| crystal | symmetry | system | method | remark | result |
|---|---|---|---|---|---|
| HfSeH2 | R-3m, rhombohedral | - | vdW-DF3-opt1 | - | lowest optical-branch frequency at the BZ center (negative for an imaginary mode) 45.52 cm⁻¹ |
| Al2Se5 | C2/m, monoclinic | -2% [010] uniaxial strain | SevenNet-0+D3(BJ) (machine-learned potential) | - | lowest optical-branch frequency at the BZ center (negative for an imaginary mode) -107.0 cm⁻¹ |
| Co2O3 | Ia-3, cubic | - | GGA-PBEsol | - | lowest optical-branch frequency at the BZ center (negative for an imaginary mode) 197.9 cm⁻¹ |
| Hg3Se2Te | P3m1, trigonal | - | r²SCAN | - | lowest optical-branch frequency at the BZ center (negative for an imaginary mode) 16.75 cm⁻¹ |
| PdBaGe3 | I4mm, tetragonal | at 1 GPa | HSE | - | lowest optical-branch frequency at the BZ center (negative for an imaginary mode) 99.92 cm⁻¹ |
| TiLi2K2Se4 | C222, orthorhombic | under +0.75% shear between [100] and [001] | GGA-PBEsol | - | lowest optical-branch frequency at the BZ center (negative for an imaginary mode) 29.15 cm⁻¹; one-third of the trace of the high-frequency dielectric tensor 4.497; n∞ (orientational average) 2.121 |
| Mo4NbTi | F-43m, cubic | - | MACE-MPA-0 (machine-learned potential) | - | lowest optical-branch frequency at the BZ center (negative for an imaginary mode) 120.9 cm⁻¹ |
| In2NP | P3m1, trigonal | at 1 GPa | r²SCAN | - | lowest optical-branch frequency at the BZ center (negative for an imaginary mode) 31.74 cm⁻¹ |
| Sn2AlGaRh4 | Pmmm, orthorhombic | - | HSE12s | - | lowest optical-branch frequency at the BZ center (negative for an imaginary mode) 74.88 cm⁻¹ |
| Lu2YF3Br6 | C2/m, monoclinic | - | r2SCAN+D3(BJ) | - | lowest optical-branch frequency at the BZ center (negative for an imaginary mode) 41.35 cm⁻¹ |
| CuSeO3 | P-1, triclinic | at 6 GPa | r2SCAN+D3(BJ) | not the ground state | lowest optical-branch frequency at the BZ center (negative for an imaginary mode) 100.4 cm⁻¹ |
| Ga5PSb4 | R3m, rhombohedral | constrained to the In5PSb4 lattice | GGA-PBEsol | - | lowest optical-branch frequency at the BZ center (negative for an imaginary mode) 33.22 cm⁻¹ |
| CsCl-type FeSi | - | -1% isotropic strain within the (110) plane | LDA | - | lowest optical-branch frequency at the BZ center (negative for an imaginary mode) 318.7 cm⁻¹ |
| GaInCu2 | P4/mmm, tetragonal | constrained to the Ir2InGa lattice | optPBE-vdW | - | lowest optical-branch frequency at the BZ center (negative for an imaginary mode) 66.30 cm⁻¹ |
| B2Al2P3Sb | R3m, rhombohedral | - | HSE | - | lowest optical-branch frequency at the BZ center (negative for an imaginary mode) 34.87 cm⁻¹ |
| ZnLiRbF6 | P312, trigonal | uniaxial [0001] strain of +1.5%, laterally clamped | LDA | - | lowest optical-branch frequency at the BZ center (negative for an imaginary mode) 22.28 cm⁻¹ |
| CdN6 | C2, monoclinic | - | HISS+SOC | - | lowest optical-branch frequency at the BZ center (negative for an imaginary mode) 57.71 cm⁻¹ |
| MgLiCuSnS4 | I-4 | +3% biaxial strain in the (001) plane, other dimensions held | r²SCAN | - | lowest optical-branch frequency at the BZ center (negative for an imaginary mode) 83.88 cm⁻¹ |
| InAuTe4 | C2/m, monoclinic | +3% isotropic strain within the (001) plane | PET-OMat-S (machine-learned potential) | doubtful: the cell's symmetry or starting geometry may have kept it from a lower structure | lowest optical-branch frequency at the BZ center (negative for an imaginary mode) -55.64 cm⁻¹ |
| NbPt2 | I4/mmm | - | MACE-MPA-0 (machine-learned potential) | - | lowest optical-branch frequency at the BZ center (negative for an imaginary mode) 107.7 cm⁻¹ |
| BiTeS | C2/m | +2.4% uniaxial strain along [010] | PET-OMAD-S (machine-learned potential) | - | lowest optical-branch frequency at the BZ center (negative for an imaginary mode) 33.91 cm⁻¹ |
| Lu2MgSiO6 | R-3, rhombohedral | - | MACE-MPA-0 (machine-learned potential) | - | lowest optical-branch frequency at the BZ center (negative for an imaginary mode) 91.29 cm⁻¹ |
| TeCl3 | Cm, monoclinic | at 4 GPa | HSE06+D3 | - | lowest optical-branch frequency at the BZ center (negative for an imaginary mode) 53.40 cm⁻¹ |
| Ti3Mo5 | P4/mmm | - | EAM (force field) | - | lowest optical-branch frequency at the BZ center (negative for an imaginary mode) 87.51 cm⁻¹ |
| Hf2N | I41/amd | - | GGA-PBEsol | - | lowest optical-branch frequency at the BZ center (negative for an imaginary mode) 118.9 cm⁻¹ |
| TiHf2CN2 | Imm2, orthorhombic | - | SevenNet-l3i5 (machine-learned potential) | - | lowest optical-branch frequency at the BZ center (negative for an imaginary mode) 114.3 cm⁻¹ |
| BaMgIn2 | Fm-3m | - | PET-OMAD-S (machine-learned potential) | - | lowest optical-branch frequency at the BZ center (negative for an imaginary mode) 77.79 cm⁻¹ |
| Ga2SeTe2 | Imm2 | at 4 GPa | GGA-PBEsol | - | lowest optical-branch frequency at the BZ center (negative for an imaginary mode) 46.55 cm⁻¹; isotropic average of the lattice thermal conductivity tensor at 300 K 3.203 W m-1 K-1; lattice thermal conductivity (κxx + κyy + κzz)/3 at 300 K with one isotope per element 3.255 W m-1 K-1 |
| Al4BAs3Sb2 | Cm, monoclinic | constrained to the Ga4BAs3Sb2 lattice | GGA-PBEsol | - | lowest optical-branch frequency at the BZ center (negative for an imaginary mode) 59.87 cm⁻¹ |
| MgCu2Cd | Fm-3m | - | LDA | - | lowest optical-branch frequency at the BZ center (negative for an imaginary mode) 120.4 cm⁻¹ |
| ZnSiSbP | I212121, orthorhombic | - | GGA-PBEsol | - | lowest optical-branch frequency at the BZ center (negative for an imaginary mode) 70.47 cm⁻¹ |
| Pd5YTe | P4/mmm, tetragonal | - | PET-OMat-S (machine-learned potential) | - | lowest optical-branch frequency at the BZ center (negative for an imaginary mode) 86.18 cm⁻¹ |